Computed values

[DFT-r2SCAN] tetragonal Fr2CsH3 in I4/mmm, tetragonal: volume of the unit cell = 405.6 Å³, number of atoms in the cell = 12